Calculations on the point defect $\mathrm{V_{Si}}$ in ordered Ge$_{0.25}$Si$_{0.75}$ (P-4m2, No. 115) (1c site (0.5, 0.5, 0.5), most favorable growth conditions for this defect) with r2SCAN with HSE06 band edges (remark: further charges may be stable) yield a formation energy at the VBM for charge state 0 of 3.82 eV, a formation energy at the VBM for charge state -1 of 4.27 eV, a formation energy at the VBM for charge state -2 of 5.23 eV and a formation energy at the VBM for charge state -3 of 6.62 eV. Calculations on Na$_{3}$In(PO$_{4}$)$_{2}$ (P2$_{1}$/c, No. 14) with r2SCAN meta-GGA yield an O 2p orbital occupancy per atom of 5.1 and an oxygen 2p band centre (filled states only, valence band top at zero) of -2.48 eV. With r2SCAN meta-GGA, we obtain for AuSn$_{2}$ (R-3m, No. 166) a bulk modulus K of 72 GPa. With r2SCAN+rVV10, we obtain for Cs5LaBi4Te10 (C2/m) a calculated density of 5.91 g/cm3, a formation energy ΔE$_{cp}$ relative to the most competing phases of 5 meV per atom and a cohesive energy of the solid of 3.11 eV per atom.